Zn2InPdBa (space group I4mm, no. 107) was studied in SG4, where its D(E) averaged from about 0.2 eV below to about 0.2 eV above EF equals 0.570 states/eV per atom.

BeZn3Te4 (space group P-43m) was studied in r²SCAN+D3(BJ)-ATM, where its εs equals 9.8.

melt-quenched amorphous 61.1SnO2·14.6In2O3·12.5Ga2O3·11.8Al2O3 was studied in r²SCAN+rVV10 (remark: a learned potential made the glass), where its cv (harmonic, 500 K) equals 0.495 J/(g K) and its cv (harmonic, 600 K) equals 0.513 J/(g K).

Within DFT-r2SCAN, palladium(II) fluoride (space group Pbca, no. 61) is found to have a ΔEf of -1.36 eV per atom. As measured, PdF2 (phase not stated) has a formation enthalpy of -112 kcal/mol (298 K).

Within DFT-r2SCAN, AuRu3Sc (space group P21/c, no. 14) is found to have a magnetic moment per atom of 0.00 Bohr magnetons per atom.

DyPrRb2Te4 (space group P2/m, no. 10) was studied in DFT-HSE06 (remark: 4f levels left out), where its computed lowest direct bandgap equals 1.89 eV, its computed band gap with SOC equals 1.60 eV and its computed direct gap Eg,dir with spin-orbit coupling included equals 1.60 eV.

Ca2Al (space group C2/m) was studied in DFT-r2SCAN, where its Al 3p electron count per atom (filled states) equals 3.2 and its Al 3p-band center vs. EF (occupied states) equals -1.60 eV.

MoTi4N5 (space group I4/mmm, no. 139) was studied in DFT-r2SCAN, where its maximum on-site magnetic moment equals 0.43 Bohr magnetons, its Js equals 0.00 T, its Fermi-level spin polarization magnitude equals 0.00 % and its energy of the lowest non-ferromagnetic order relative to the ferromagnetic state equals -14 meV per magnetic atom.